DFT results

Q: What does DFT-r2SCAN give for a K interstitial defect (K_{i}) in amorphous Hf16.67Si16.67O66.67 (mean over sites, Fermi level at the valence band's top, against bcc K) (remark: the same calculation in HSE06 failed its lab check; a learned potential made the glass)?
A: The formation energy (charge +1) is -5.25 eV and the formation energy (charge 0) is -1.01 eV.

Task: estimate the DFT-r2SCAN result for a W dopant on a Si site (WSi) in amorphous Si42.86N57.14 (mean over sites, Fermi level at the valence band's top, against bcc W and Si) (remark: the same calculation in HSE06 failed its lab check in oxides; a learned potential made the glass).
Answer: formation energy (charge +2) 2.43 eV, formation energy (charge +1) 2.82 eV, formation energy (charge 0) 4.20 eV and formation energy (charge -1) 6.19 eV